DFT results

compound  space group  system  functional  result
Re6IrPd  P-6m2  -  r2SCAN  intensity reflection coefficient at 450 nm 59 %; intensity reflection coefficient at 550 nm 54 %; intensity reflection coefficient at 633 nm 55 %; intensity reflection coefficient at 650 nm 55 %
h-indium manganite  P63cm, #185  at 600 K  r²SCAN+U  median free path ℓ of the phonons that carry heat 13 nm; κ-weighted median phonon speed 3.0 km/s; κ-weighted median phonon relaxation time 4.1 ps